Calculated properties

## monoclinic KNaAgCl3 in P2_1/m
r2SCAN+rVV10 results
field gradient Vzz (K): 1.16 ×10²¹ V/m²
field gradient's asymmetry (K): 0.13
quadrupole coupling size (K): 1.69 MHz
highest NQR line (K): 0.845 MHz
field gradient Vzz (Na): 0.42 ×10²¹ V/m²
field gradient's asymmetry (Na): 0.78

## orthorhombic Mn2IrO6 in Pnnm
r2SCAN+U results
field gradient Vzz (Mn): 3.54 ×10²¹ V/m²
quadrupole coupling size (Mn): 28.3 MHz
highest NQR line (Mn): 8.45 MHz

## monoclinic RbTiSnCl6 in C2
r2SCAN+U+rVV10 results
field gradient Vzz (Rb): -2.31 ×10²¹ V/m²
field gradient's asymmetry (Rb): 0.99
quadrupole coupling size (Rb): 7.47 MHz
highest NQR line (Rb): 4.29 MHz
field gradient Vzz (Ti): 6.22 ×10²¹ V/m²
field gradient's asymmetry (Ti): 0.02

## monoclinic Ba8PdPt2In in P2/m
r2SCAN results
field gradient Vzz (Pd): -4.71 ×10²¹ V/m²
quadrupole coupling size (Pd): 75.2 MHz
highest NQR line (Pd): 22.6 MHz
field gradient Vzz (In): 7.97 ×10²¹ V/m²
field gradient's asymmetry (In): 0.94

## ZnSeO4 in I-4
r2SCAN results
field gradient Vzz (Zn): 2.26 ×10²¹ V/m²
field gradient's asymmetry (Zn): 0.00
quadrupole coupling size (Zn): 6.66 MHz
highest NQR line (Zn): 2.00 MHz
field gradient Vzz (Se): -0.85 ×10²¹ V/m²
field gradient's asymmetry (Se): 0.00

## tetragonal MoRu3Ga2 in P4/mmm
r2SCAN results
field gradient Vzz (Mo): 6.41 ×10²¹ V/m²
field gradient's asymmetry (Mo): 0.00
quadrupole coupling size (Mo): 3.41 MHz
highest NQR line (Mo): 1.02 MHz
field gradient Vzz (Ga): -0.87 ×10²¹ V/m²
field gradient's asymmetry (Ga): 0.00

## MnNbCl6 in C2/c
r2SCAN+U+rVV10 results
field gradient Vzz (Mn): -2.05 ×10²¹ V/m²
field gradient's asymmetry (Mn): 0.30
quadrupole coupling size (Mn): 16.3 MHz
highest NQR line (Mn): 4.82 MHz
field gradient Vzz (Nb): 11.4 ×10²¹ V/m²
field gradient's asymmetry (Nb): 0.08

## monoclinic Ba3Hf2VO9 in C2/m
r2SCAN+U results
field gradient Vzz (Hf): 7.35 ×10²¹ V/m²
field gradient's asymmetry (Hf): 0.07
quadrupole coupling size (Hf): 599 MHz
highest NQR line (Hf): 128 MHz
field gradient Vzz (V): 4.21 ×10²¹ V/m²
field gradient's asymmetry (V): 0.01

## rhombohedral Cs3Np2Br9 in R-3c
r2SCAN+U results
field gradient Vzz (Cs): -1.98 ×10²¹ V/m²
field gradient's asymmetry (Cs): 0.13
quadrupole coupling size (Cs): 0.164 MHz
highest NQR line (Cs): 0.035 MHz

## trigonal LiHgRhF6 in P-31c
r2SCAN results
field gradient Vzz (Li): -0.019 ×10²¹ V/m²
field gradient's asymmetry (Li): 0.00
quadrupole coupling size (Li): 0.018 MHz
highest NQR line (Li): 0.009 MHz
field gradient Vzz (Rh): -0.90 ×10²¹ V/m²
field gradient's asymmetry (Rh): 0.00

## tetragonal YFe2Si2B in P4/mmm
r2SCAN results
field gradient Vzz (Y): -5.46 ×10²¹ V/m²
field gradient's asymmetry (Y): 0.00
field gradient Vzz (Fe): 3.39 ×10²¹ V/m²
field gradient's asymmetry (Fe): 0.52
field gradient Vzz (Si): 1.72 ×10²¹ V/m²
field gradient's asymmetry (Si): 0.00

## hexagonal Mg3Ag3Zn2Ga in P-62m
r2SCAN results
field gradient Vzz (Zn): 2.44 ×10²¹ V/m²
field gradient's asymmetry (Zn): 0.00
quadrupole coupling size (Zn): 7.20 MHz
highest NQR line (Zn): 2.16 MHz
field gradient Vzz (Ga): 2.99 ×10²¹ V/m²
field gradient's asymmetry (Ga): 0.00

## LaC2BrO6 in C2/c
r2SCAN results
field gradient Vzz (La): -14.6 ×10²¹ V/m²
field gradient's asymmetry (La): 0.30
quadrupole coupling size (La): 72.7 MHz
highest NQR line (La): 15.4 MHz
field gradient Vzz (C): 2.67 ×10²¹ V/m²
field gradient's asymmetry (C): 0.39

## orthorhombic Hf3Co2 in Immm
r2SCAN results
field gradient Vzz (Co): -1.64 ×10²¹ V/m²
field gradient's asymmetry (Co): 0.88
quadrupole coupling size (Co): 16.6 MHz
highest NQR line (Co): 3.27 MHz

## monoclinic Rh3IrZn in C2/m
r2SCAN results
field gradient Vzz (Zn): 2.85 ×10²¹ V/m²
field gradient's asymmetry (Zn): 0.35
quadrupole coupling size (Zn): 8.42 MHz
highest NQR line (Zn): 2.47 MHz

## NiRh2Sn4 in C2/m
r2SCAN results
field gradient Vzz (Ni): -3.15 ×10²¹ V/m²
field gradient's asymmetry (Ni): 0.83
quadrupole coupling size (Ni): 12.3 MHz
highest NQR line (Ni): 6.84 MHz
field gradient Vzz (Rh): 4.88 ×10²¹ V/m²
field gradient's asymmetry (Rh): 0.38

## cubic Sr2FeAlO6 in Fm-3m
r2SCAN+U results
field gradient Vzz (Sr): 0.02 ×10²¹ V/m²
field gradient Vzz (Fe): -0.10 ×10²¹ V/m²
field gradient's asymmetry (Fe): 0.00
field gradient Vzz (Al): -0.01 ×10²¹ V/m²
field gradient Vzz (O): 11.9 ×10²¹ V/m²
field gradient's asymmetry (O): 0.00

## rhombohedral BaCaAg17 in R3m
r2SCAN results
field gradient Vzz (Ba): 2.42 ×10²¹ V/m²
field gradient's asymmetry (Ba): 0.00
quadrupole coupling size (Ba): 13.8 MHz
highest NQR line (Ba): 6.91 MHz
field gradient Vzz (Ca): 0.60 ×10²¹ V/m²
field gradient's asymmetry (Ca): 0.00

## monoclinic Cs2Cd2Se2S in C2/m
r2SCAN+rVV10 results
field gradient Vzz (Cs): 8.16 ×10²¹ V/m²
field gradient's asymmetry (Cs): 0.69
quadrupole coupling size (Cs): 0.677 MHz
highest NQR line (Cs): 0.138 MHz
field gradient Vzz (Cd): 4.63 ×10²¹ V/m²
field gradient's asymmetry (Cd): 0.92

## La3NbN4 in Pmn21
r2SCAN results
field gradient Vzz (Nb): 11.4 ×10²¹ V/m²
field gradient's asymmetry (Nb): 0.12
quadrupole coupling size (Nb): 88.6 MHz
highest NQR line (Nb): 14.7 MHz

## pyrite-type MnSe2
r2SCAN results
field gradient Vzz (Mn): 0.67 ×10²¹ V/m²
field gradient's asymmetry (Mn): 0.36
quadrupole coupling size (Mn): 5.31 MHz
highest NQR line (Mn): 1.56 MHz
field gradient Vzz (Se): 50.9 ×10²¹ V/m²
field gradient's asymmetry (Se): 0.00

## monoclinic CsAgZn2Cl6 in C2/c
r2SCAN+rVV10 results
field gradient Vzz (Cs): 4.42 ×10²¹ V/m²
field gradient's asymmetry (Cs): 0.78
quadrupole coupling size (Cs): 0.367 MHz
highest NQR line (Cs): 0.073 MHz
field gradient Vzz (Ag): -2.85 ×10²¹ V/m²
field gradient's asymmetry (Ag): 0.21

## tetragonal Hf2TiCu2Zn5 in P4/mbm
r2SCAN results
field gradient Vzz (Hf): 12.1 ×10²¹ V/m²
field gradient's asymmetry (Hf): 0.94
quadrupole coupling size (Hf): 990 MHz
highest NQR line (Hf): 192 MHz
field gradient Vzz (Ti): 0.96 ×10²¹ V/m²
field gradient's asymmetry (Ti): 0.00

## trigonal RaFeIO6 in P312
r2SCAN results
field gradient Vzz (Ra): -32.7 ×10²¹ V/m²
field gradient's asymmetry (Ra): 0.00
field gradient Vzz (Fe): 2.50 ×10²¹ V/m²
field gradient's asymmetry (Fe): 0.03
field gradient Vzz (I): 0.26 ×10²¹ V/m²
field gradient's asymmetry (I): 0.12

## monoclinic RaTeO3 in P2_1/m
r2SCAN results
field gradient Vzz (Ra): -13.9 ×10²¹ V/m²
field gradient's asymmetry (Ra): 0.20
field gradient Vzz (Te): -41.9 ×10²¹ V/m²
field gradient's asymmetry (Te): 0.04

## tetragonal ZrCuP in P4/nmm
r2SCAN results
field gradient Vzz (Zr): 0.16 ×10²¹ V/m²
field gradient's asymmetry (Zr): 0.00
quadrupole coupling size (Zr): 0.663 MHz
highest NQR line (Zr): 0.199 MHz
field gradient Vzz (Cu): 0.38 ×10²¹ V/m²
field gradient's asymmetry (Cu): 0.00

## hexagonal Zr6IrGa2 in P-62m
r2SCAN results
field gradient Vzz (Ga): 10.1 ×10²¹ V/m²
field gradient's asymmetry (Ga): 0.00
quadrupole coupling size (Ga): 41.7 MHz
highest NQR line (Ga): 20.8 MHz

## orthorhombic La4CoCu3 in Pmm2
r2SCAN results
field gradient Vzz (Co): 5.58 ×10²¹ V/m²
field gradient's asymmetry (Co): 0.30
quadrupole coupling size (Co): 56.6 MHz
highest NQR line (Co): 12.0 MHz

## orthorhombic BaSbO(BO3) in Pnma
r2SCAN results
field gradient Vzz (Ba): 4.74 ×10²¹ V/m²
field gradient's asymmetry (Ba): 0.08
quadrupole coupling size (Ba): 27.0 MHz
highest NQR line (Ba): 13.5 MHz
field gradient Vzz (Sb): -48.9 ×10²¹ V/m²
field gradient's asymmetry (Sb): 0.35

## tetragonal SrRh4Sb2 in P4_2/mnm
r2SCAN results
field gradient Vzz (Sb): 5.27 ×10²¹ V/m²
field gradient's asymmetry (Sb): 0.67
quadrupole coupling size (Sb): 69.2 MHz
highest NQR line (Sb): 19.4 MHz

## cubic Na6SrBr8 in Fm-3m
r2SCAN+rVV10 results
field gradient Vzz (Na): -0.076 ×10²¹ V/m²
field gradient's asymmetry (Na): 0.86
quadrupole coupling size (Na): 0.191 MHz
highest NQR line (Na): 0.106 MHz
field gradient Vzz (Sr): 0.00 ×10²¹ V/m²

## orthorhombic Sr2Pt2Sn in Immm
r2SCAN results
field gradient Vzz (Sr): -6.20 ×10²¹ V/m²
field gradient's asymmetry (Sr): 0.64
quadrupole coupling size (Sr): 45.8 MHz
highest NQR line (Sr): 7.36 MHz
field gradient Vzz (Sn): 3.86 ×10²¹ V/m²